Calculated properties

Ca2PF (Pmmn) / r2SCAN shifted to the HSE06 gap / long-wavelength limit of the optical refractive index n_∞: 2.37 / high-frequency dielectric constant ε_∞: 5.63 / index of refraction n for 589 nm light: 2.66 / zero-frequency electronic birefringence Δn(0): 0.140 / Δn(589 nm): 0.306 / photon energy hν at the 1 per micron onset of direct absorption: 1.91 eV
Cr3H9S2O15 (P1) / r2SCAN+U+rVV10 shifted to the HSE06 gap / long-wavelength limit of the optical refractive index n_∞: 1.73 / high-frequency dielectric constant ε_∞: 2.99 / index of refraction n for 589 nm light: 1.75 / zero-frequency electronic birefringence Δn(0): 0.029 / Δn(589 nm): 0.032 / Abbe no.: 50
K4YNp3O12 (Im-3m) / r2SCAN shifted to the HSE06 gap / long-wavelength limit of the optical refractive index n_∞: 2.03 / high-frequency dielectric constant ε_∞: 4.13 / index of refraction n for 589 nm light: 2.12 / photon energy hν at the 1 per micron onset of direct absorption: 2.85 eV / calculated excess of the optical onset over the energy gap: 0.16 eV / photon energy hν at the 10 per micron onset of direct absorption: 3.03 eV
CoSnF4 (C2) / r2SCAN+U shifted to the HSE06 gap / long-wavelength limit of the optical refractive index n_∞: 1.75 / high-frequency dielectric constant ε_∞: 3.07 / index of refraction n for 589 nm light: 1.80 / zero-frequency electronic birefringence Δn(0): 0.106 / Δn(589 nm): 0.139 / Abbe no.: 22